Calculated properties

Q: What does r2SCAN give for ZrHfPd2Si4 in No. 6 (remark: doubtful: it relaxed to a cell whose proportions differ from the given one's by over 8%)?
A: The cell volume V is 132.0 Å³, the number of atoms in the cell is 8 and the volume per atom is 16.50 Å³.

Task: estimate the PBEsol result for LuHf2N2 in R-3m.
Answer: unit cell volume (hexagonal axes) 214.0 Å³ and number of formula units Z 3

Q: What does r2SCAN give for CrB-type NbB in No. 63?
A: The volume of the unit cell (Z = 4) is 91.34 Å³ and the volume per atom is 11.42 Å³.

Q: What does r²SCAN0 give for SiO2 in No. 155?
A: The volume of the unit cell (hexagonal axes) is 425.5 Å³ and the number of formula units Z is 9.

Task: estimate the PBEsol result for Cr3Si-type Mo3Al.
Answer: unit-cell volume 119.1 Å³ and number of atoms in the cell 8

Q: What does PBEsol give for antifluorite Li2O?
A: The unit cell volume (12 atoms) is 96.21 Å³ and the volume per atom is 8.018 Å³.

Q: What does PBEsol give for zinc-blende AlAs in F-43m?
A: The unit cell volume (Z = 4) is 183.4 Å³.

Task: estimate the PBEsol result for HfSnS4 in No. 74.
Answer: volume of the unit cell (24 atoms) 550.2 Å³